First-principles data

According to r²SCAN, Ba1 Ge1 Mg2 Pt1 (I4mm, tetragonal) has a real dielectric function ε1(633 nm) of -1.6 and an ε″(633 nm) of 19. According to r2SCAN with HSE06 band edges, a N interstitial in Be1 Li1 N1 (P21/c, monoclinic) (growth conditions most conducive to defect formation) has a formation energy (charge +3, Fermi level at VBM) of 3.41 eV, a formation energy (charge +2, Fermi level at VBM) of 2.44 eV, a formation energy (charge +1, Fermi level at VBM) of 2.60 eV, a formation energy (charge 0, Fermi level at VBM) of 3.69 eV, a formation energy (charge -1, Fermi level at VBM) of 5.69 eV and a formation energy (charge -2, Fermi level at VBM) of 9.49 eV.